First-principles data

When amorphous Zn0.46Sn0.23In0.17W0.14O1.595 is calculated with r²SCAN+rVV10 (remark: a learned potential made the glass), the ε_∞ is 4.26 and the ε_static is 16.1. When tetragonal Hf3Ge2(100) deposited on cubic RbBr(110) is calculated with r²SCAN+rVV10 (remark: this method failed a lab check: work of separation), the W_sep is 0.92 J m⁻². When Ti5Ge4 in Pnma is calculated with r2SCAN, the Ti 3d contribution to N(E_F) in states per eV per Ti atom is 0.83, the Ge 4s contribution to N(E_F) in states per eV per Ge atom is 0.006 and the Ge 4p contribution to N(E_F) in states per eV per Ge atom is 0.073. We ran PBEsol on Mo5W in C2/m (on the lattice of Mn5W) and found that its wavenumber of the lowest-lying optical phonon at the Brillouin zone centre (negative if imaginary) is 187.0 cm-1. We ran HSE06 on Li2Pb2CuB4O10 in C2/c and found that its max. abs. magnetic moment per Cu atom (within atomic spheres) is 0.75 μ_B. When Sr2CuFeO3S in P4/nmm is calculated with r2SCAN, the avg. Bader charge (Sr) is 1.57 e, the avg. Bader charge (Cu) is 0.43 e, the avg. Bader charge (Fe) is 1.71 e, the avg. Bader charge (O) is -1.36 e and the avg. Bader charge (S) is -1.18 e. When H at an interstitial site (H_i) in AlWO4 in C2/m is calculated with DD-RSH-CAM (remark: further charges may be stable), the (1+/0) thermodynamic transition level above the valence band edge is 2.21 eV and the donor ionization energy (1+/0) is 0.76 eV. When LiNCO in Pm is calculated with rev-vdW-DF2, the average nearest-neighbor distance at the 2-coordinate Li site is 2.104 angstrom. When C19H16N2O in P-1 is calculated with HSE06, the calculated smallest direct gap is 3.63 eV and the bandgap calculated with spin–orbit coupling (SOC) is 3.61 eV. We ran PBEsol on Hg2NCl in P63/mmc and found that its bulk modulus B_0 is 60 GPa. When MnIn2Se2S2 in C2 is calculated with r²SCAN+rVV10, the bulk modulus B_0 is 35 GPa. When Y8CSe4S3 in R-3m is calculated with r2SCAN, the avg. Bader charge (Y) is 1.73 e, the avg. Bader charge (C) is -2.50 e, the avg. Bader charge (Se) is -1.53 e and the avg. Bader charge (S) is -1.74 e. We ran r2SCAN on IrPt2Ga8 in C2/m and found that its electronic DOS at the Fermi energy is 0.25 per eV per atom. We ran r2SCAN on YMg4Pt in Pmma and found that its spectral width of the hyperbolic regime is 0.00 eV and its mean imaginary dielectric constant ε₂ due to interband transitions at wavelengths of 800 to 2500 nm is 43. When CdZn3Te4 in P-43m is calculated with r²SCAN and r²SCAN+rVV10 (remark: signs depend on the cell's orientation), the Pockels coefficient r41 is -4.07 pm/V. We ran PBEsol on ordered Ga0.5Al0.5N in P3m1 (under 3 GPa pressure) and found that its wavenumber of the lowest-lying optical phonon at the Brillouin zone centre (negative if imaginary) is 179.9 cm-1, its isotropic average of the lattice thermal conductivity tensor at 300 K is 182.8 W/m·K, its in-plane (⊥ c) lattice thermal conductivity at 300 K is 210.5 W/m·K and its direction-averaged lattice contribution to the thermal conductivity at 300 K with every element isotopically pure is 198.0 W/m·K. We ran r²SCAN with spin–orbit coupling on p-type carriers in AgTaF6 in R-3 (remark: The holes are so heavy that they may hop rather than move in bands, which the calculation assumes) and found that its Seebeck coefficient S at T = 300 K and doping concentration 1e+18 cm⁻³ is 849 μV K⁻¹, its Seebeck coefficient S at T = 300 K and doping concentration 1e+19 cm⁻³ is 651 μV K⁻¹, its Seebeck coefficient S at T = 300 K and doping concentration 1e+20 cm⁻³ is 452 μV K⁻¹ and its Seebeck coefficient S at T = 300 K and doping concentration 1e+21 cm⁻³ is 254 μV K⁻¹. We ran r²SCAN with HSE06 band edges on F replacing O (F_O) in BaNbSbO6 in P-31c and found that its number of unpaired electrons per defect of charge +1 is 0.00, its number of unpaired electrons per defect of charge 0 is 1 and its number of unpaired electrons per defect of charge -1 is 0.00. We ran a hydrogen-like model (on r²SCAN+rVV10's band mass) on antisite Cd on the Cu sublattice (Cd_Cu) in Cu2CdSnTe2Se2 in Fmm2 (remark: a hydrogen-like estimate) and found that its depth of the defect donor level from the conduction band edge (HSE06 hybrid functional) is 0.01 eV and its HSE06 trap depth of the deepest defect level, relative to the nearest band edge is 0.01 eV. When the (111) Ca2SnS4 surface in Pbam is calculated with r²SCAN+rVV10, the specific surface energy is 0.64 J m⁻². When K2ZnGeS4 in I-4 is calculated with r²SCAN+rVV10, the V_zz at the Zn nucleus is 5.24 ×10²¹ V/m², the asymmetry parameter η of the Zn EFG tensor is 0.00, the absolute value of eQV_zz/h at the zinc nucleus is 15.5 MHz, the highest zero-field quadrupole resonance frequency of the Zn nuclei is 4.64 MHz, the V_zz at the Ge nucleus is 3.70 ×10²¹ V/m² and the asymmetry parameter η of the Ge EFG tensor is 0.00. When cubic Na3PSe4 is calculated with r2SCAN, the modulus of elasticity in shear is 6.4 GPa, the Young's modulus (Y) is 17.6 GPa, the Poisson ratio (ν) is 0.37, the density is 3.54 g/cm3, the bulk modulus (K) is 23.3 GPa and the universal anisotropy index A^U is 2.1. We ran r2SCAN on ScNi3Al9 in R32 and found that its interband contribution to ε_2 at 3 eV is 24 and its interband contribution to ε_2 at 5 eV is 8.9. We ran HSE06 with spin–orbit coupling on p-type carriers in rhombohedral BiAlO3 and found that its Seebeck coefficient S at T = 600 K and doping concentration 1e+18 cm⁻³ is 801 μV K⁻¹, its Seebeck coefficient S at T = 600 K and doping concentration 1e+19 cm⁻³ is 603 μV K⁻¹, its Seebeck coefficient S at T = 600 K and doping concentration 1e+20 cm⁻³ is 405 μV K⁻¹ and its Seebeck coefficient S at T = 600 K and doping concentration 1e+21 cm⁻³ is 213 μV K⁻¹.